First-principles data

[r²SCAN] Zr7In [Fm-3m, #225]: average partial charge on zirconium by Bader partitioning = 0.20 e, average partial charge on indium by Bader partitioning = -1.38 e